Q: What does DFT-r2SCAN give for Ba5Dy8Zn4O21 [I4/m]?
A: The Cv (T = 50 K) is 175 J/(mol K), the Cv (T = 100 K) is 407 J/(mol K), the Cv (T = 200 K) is 684 J/(mol K), the Cv (T = 298 K) is 802 J/(mol K), the Cv (T = 600 K) is 904 J/(mol K) and the Cv (T = 1000 K) is 931 J/(mol K).

Task: estimate the r²SCAN+rVV10 result for the strontium ytterbium sulfide Sr$_2$YbS$_3$ [P$\bar{3}$m1, trigonal].
Answer: E$_{hull}$ 29 meV atom⁻¹, cohesive energy (E$_{coh}$) 5.03 eV/atom, N(E$_F$) 0.42 per eV per atom, bare linear specific-heat coefficient γ$_b$ 5.88 mJ/(mol K²), density 4.90 g cm⁻³ and ΔE$_f$ with SOC -2.460 eV/atom

Task: estimate the PBEsol+DMFT result for FeCo4Pd [P3m1].
Answer: coefficient of the T-linear term in the electronic heat capacity 94.62 mJ/(mol K²)

Task: estimate the DFT-r2SCAN result for the gadolinium ruthenium silicide Gd$_2$RuSi$_2$ [C2/m, monoclinic].
Answer: E$_{hull}$ 0.0 meV atom⁻¹, cohesive energy (E$_{coh}$) 5.60 eV/atom, N(E$_F$) 0.47 per eV per atom, bare linear specific-heat coefficient γ$_b$ 5.55 mJ/(mol K²) and density 7.76 g cm⁻³

Q: What does r²SCAN+U give for the calcium iron oxide Ca$_2$FeO$_4$ [Cmce, orthorhombic]?
A: The E$_{hull}$ is 1 meV atom⁻¹, the N(E$_F$) is 0.07 per eV per atom, the bare linear specific-heat coefficient γ$_b$ is 1.12 mJ/(mol K²) and the density is 3.98 g cm⁻³.

Task: estimate the DFT-r2SCAN result for the neptunium tantalum nitride NpTa$_2$N$_4$ [Cmcm, orthorhombic].
Answer: E$_{hull}$ 0.0 meV atom⁻¹, cohesive energy (E$_{coh}$) 7.10 eV/atom, N(E$_F$) 0.14 per eV per atom, bare linear specific-heat coefficient γ$_b$ 2.31 mJ/(mol K²), density 13 g cm⁻³ and ΔE$_f$ with SOC -1.448 eV/atom

Task: estimate the DFT-r2SCAN result for ordered NiSn$_{0.5}$Ge$_{0.5}$ [Pbcm, orthorhombic].
Answer: E$_{hull}$ 16 meV atom⁻¹, cohesive energy (E$_{coh}$) 4.33 eV/atom, N(E$_F$) 0.49 per eV per atom, bare linear specific-heat coefficient γ$_b$ 2.30 mJ/(mol K²), density 8.44 g cm⁻³ and ΔE$_f$ with SOC -0.219 eV/atom

Task: estimate the r²SCAN+rVV10 result for the cesium silver bromide CsAgBr$_2$ [P4/nmm, tetragonal].
Answer: vibrational contribution to the entropy at 50 K 60.0 J/(mol K), vibrational contribution to the entropy at 100 K 115.6 J/(mol K), vibrational contribution to the entropy at 200 K 180.8 J/(mol K), vibrational contribution to the entropy at 298 K 219.6 J/(mol K), vibrational contribution to the entropy at 600 K 288.8 J/(mol K) and vibrational contribution to the entropy at 1000 K 339.6 J/(mol K)

Task: estimate the PBEsol+DMFT result for VTiSiC$_3$ [P3m1, trigonal].
Answer: coefficient of the T-linear term in the electronic heat capacity 8.034 mJ/(mol K²)

Q: What does DFT-r2SCAN give for the lanthanum manganese platinum germanide La$_2$MnPt$_4$Ge$_3$ [P$\bar{4}$m2, tetragonal]?
A: The E$_{hull}$ is 38 meV atom⁻¹, the cohesive energy (E$_{coh}$) is 5.54 eV/atom, the N(E$_F$) is 0.43 per eV per atom, the bare linear specific-heat coefficient γ$_b$ is 10.1 mJ/(mol K²), the density is 11.32 g cm⁻³ and the ΔE$_f$ with SOC is -0.982 eV/atom.

Q: What does DFT-r2SCAN give for Y4Mg3Al [R-3m]?
A: The E$_{hull}$ is 3 meV atom⁻¹, the cohesive energy (E$_{coh}$) is 3.36 eV/atom, the N(E$_F$) is 0.85 per eV per atom, the bare linear specific-heat coefficient γ$_b$ is 15.92 mJ/(mol K²) and the density is 3.58 g cm⁻³.

Q: What does DFT-r2SCAN give for SrMgZn2Al2 [P-3m1]?
A: The E$_{hull}$ is 62 meV atom⁻¹, the cohesive energy (E$_{coh}$) is 2.48 eV/atom, the N(E$_F$) is 0.35 per eV per atom, the bare linear specific-heat coefficient γ$_b$ is 4.92 mJ/(mol K²) and the density is 3.85 g cm⁻³.

Task: estimate the DFT-r2SCAN result for SrMg$_2$SbBi [P3m1, trigonal].
Answer: softest optical mode frequency at q = 0 (negative if unstable) 65.94 cm^-1, orientation-averaged linear thermal expansion coefficient α$_L$(300 K) 14.01 10⁻⁶/K, linear thermal expansion coefficient perpendicular to the c axis at room temperature 12.77 10⁻⁶/K, CTE ∥ c at room temperature 16.49 10⁻⁶/K, macroscopic Grüneisen parameter at room temperature 1.299 and heat capacity at constant pressure (300 K) 121.25 J/(mol K)

Q: What does DFT-r2SCAN give for the Ca-La-Cu compound Ca$_2$LaCu$_6$ [P6/mmm, hexagonal]?
A: The E$_{hull}$ is 30 meV atom⁻¹, the cohesive energy (E$_{coh}$) is 3.61 eV/atom, the N(E$_F$) is 0.59 per eV per atom, the bare linear specific-heat coefficient γ$_b$ is 12.51 mJ/(mol K²) and the density is 5.56 g cm⁻³.

Q: What does r²SCAN+rVV10 give for amorphous Si27Se73 (remark: a learned potential made the glass)?
A: The phonon entropy at room temperature is 4.38 k_B per atom and the zero-point energy is 37.2 meV atom⁻¹.

Task: estimate the DFT-r2SCAN result for the palladium gold phosphide Pd$_8$AuP$_2$ [C2/m, monoclinic].
Answer: E$_{hull}$ 15 meV atom⁻¹, cohesive energy (E$_{coh}$) 4.30 eV/atom, N(E$_F$) 0.44 per eV per atom, bare linear specific-heat coefficient γ$_b$ 11.3 mJ/(mol K²), density 11.03 g cm⁻³ and ΔE$_f$ with SOC -0.385 eV/atom

Q: What does DFT-r2SCAN give for the gadolinium indium nitride Gd$_3$InN [Pm$\bar{3}$m, cubic]?
A: The E$_{hull}$ is 0.0 meV atom⁻¹, the cohesive energy (E$_{coh}$) is 4.93 eV/atom, the N(E$_F$) is 0.31 per eV per atom, the bare linear specific-heat coefficient γ$_b$ is 3.65 mJ/(mol K²) and the density is 8.60 g cm⁻³.

Task: estimate the DFT-r2SCAN result for the copper sulfide CuS$_2$ [Pnnm, orthorhombic].
Answer: vibrational contribution to the entropy at 50 K 7.8 J/(mol K), vibrational contribution to the entropy at 100 K 28.5 J/(mol K), vibrational contribution to the entropy at 200 K 64.8 J/(mol K), vibrational contribution to the entropy at 298 K 90.9 J/(mol K), vibrational contribution to the entropy at 600 K 140.1 J/(mol K) and vibrational contribution to the entropy at 1000 K 177.9 J/(mol K)

Q: What does r²SCAN+rVV10 give for the barium palladium phosphide BaPd$_2$P [I4$_1$/amd, tetragonal]?
A: The E$_{hull}$ is 114 meV atom⁻¹, the cohesive energy (E$_{coh}$) is 4.49 eV/atom, the N(E$_F$) is 0.30 per eV per atom, the bare linear specific-heat coefficient γ$_b$ is 2.80 mJ/(mol K²) and the density is 6.21 g cm⁻³.

Q: What does DFT-r2SCAN give for the Sc-Pd-In compound Sc$_5$Pd$_4$In [P4/mmm, tetragonal]?
A: The E$_{hull}$ is 13 meV atom⁻¹, the cohesive energy (E$_{coh}$) is 4.73 eV/atom, the N(E$_F$) is 0.61 per eV per atom, the bare linear specific-heat coefficient γ$_b$ is 14.3 mJ/(mol K²) and the density is 6.77 g cm⁻³.

Q: What does DFT-r2SCAN give for the Ba-Ca-Y compound BaCa$_{14}$Y [Amm2, orthorhombic]?
A: The E$_{hull}$ is 36 meV atom⁻¹, the cohesive energy (E$_{coh}$) is 2.17 eV/atom, the N(E$_F$) is 0.69 per eV per atom, the bare linear specific-heat coefficient γ$_b$ is 25.9 mJ/(mol K²) and the density is 1.88 g cm⁻³.

Q: What does DFT-r2SCAN give for MgZrAu2 [Fm-3m]?
A: The E$_{hull}$ is 0.0 meV atom⁻¹, the cohesive energy (E$_{coh}$) is 4.21 eV/atom, the N(E$_F$) is 0.46 per eV per atom, the bare linear specific-heat coefficient γ$_b$ is 4.28 mJ/(mol K²), the density is 11.3 g cm⁻³ and the ΔE$_f$ with SOC is -0.670 eV/atom.

Q: What does PBEsol+DMFT give for MgFe2B2 [I4/mmm]?
A: The coefficient of the T-linear term in the electronic heat capacity is 29.105 mJ/(mol K²).

Task: estimate the r²SCAN+U result for CaMn(SeO$_4$)$_2$ [I$\bar{4}$m2, tetragonal].
Answer: vibrational contribution to the entropy at 50 K 22 J/(mol K), vibrational contribution to the entropy at 100 K 76 J/(mol K), vibrational contribution to the entropy at 200 K 176 J/(mol K), vibrational contribution to the entropy at 298 K 258 J/(mol K), vibrational contribution to the entropy at 600 K 432 J/(mol K) and vibrational contribution to the entropy at 1000 K 576 J/(mol K)